{"compound": "Bi2Cd2Sr", "space_group": "C2/m", "system": "on the lattice of SrZn2Bi2", "method": "HSE06 hybrid DFT", "lowest optical phonon at the zone centre (negative if imaginary) [cm⁻¹]": 42.35}
{"compound": "AlAgGe2O6", "space_group": "C2/c", "method": "r2SCAN meta-GGA", "energy above hull [meV/atom]": 75, "cohesive energy [eV/atom]": 5.02, "density [g/cm³]": 4.54}
{"compound": "TmMoO4F", "space_group": "C2/m", "system": "Mo on Tm's site, in the growth that favours it most", "method": "r2SCAN with HSE06 band edges", "remark": "further charges may be stable", "formation energy with Fermi level in mid gap [eV]": 1.22}
{"compound": "Zn5Co", "space_group": "R32", "method": "r2SCAN meta-GGA", "density of states within about 0.2 eV of the Fermi level [states/eV per atom]": 0.412}
{"compound": "Ga3MnLa", "space_group": "Pm-3m", "method": "r2SCAN meta-GGA", "net moment [μB per atom]": 0.00}
{"compound": "Sn2Mg2Ca2Ba", "space_group": "R-3m", "method": "r2SCAN meta-GGA", "energy of formation [eV per atom]": -0.55}
{"compound": "BaIr2Sn2", "space_group": "Cmme", "system": "Rh substituting for Ir (4-fold site), 1 in 12", "method": "DFT (PBEsol)", "density of states within about 0.4 eV of the Fermi level [states/eV per atom]": 0.604}
{"compound": "RbScSe2O6", "space_group": "P63mc", "method": "r2SCAN meta-GGA", "vibrational free energy (50 K) [meV/atom]": 61, "vibrational free energy (100 K) [meV/atom]": 58, "vibrational free energy (200 K) [meV/atom]": 44, "vibrational free energy (298 K) [meV/atom]": 23, "vibrational free energy (600 K) [meV/atom]": -81, "vibrational free energy (1000 K) [meV/atom]": -274}
{"compound": "PbCuLa", "space_group": "P63/mmc", "method": "r2SCAN meta-GGA", "remark": "metallic, and in good metals electrons carry most of the heat", "bulk over shear modulus": 1.66, "longitudinal sound speed [km/s]": 3.69, "transverse sound speed [km/s]": 2.14, "mean sound speed [km/s]": 2.37, "Debye temperature [K]": 239, "minimum lattice thermal conductivity [W/(m K)]": 0.51}
{"compound": "Ga2Ir3Ca", "space_group": "P6/mmm", "method": "r2SCAN meta-GGA", "interband ε2 (0.5 eV)": 22, "interband ε2 (0.75 eV)": 36, "interband ε2 (1 eV)": 59, "interband ε2 (1.25 eV)": 45, "interband ε2 (1.5 eV)": 34, "interband ε2 (2 eV)": 12}
{"compound": "ordered Mg0.5Zn0.5Te", "space_group": "I-42d", "system": "substitutional lithium impurity at the zinc site (Li_{Zn})", "method": "r2SCAN+rVV10 with HSE06 band edges", "remark": "further charges may be stable", "transition level above valence band (0/-1) [eV]": 0.24, "transition level below conduction band (0/-1) [eV]": 2.55}
{"compound": "AgMnI4O12", "space_group": "P-1", "method": "r2SCAN+rVV10", "distance to the next valence band of its spin [eV]": 0.01}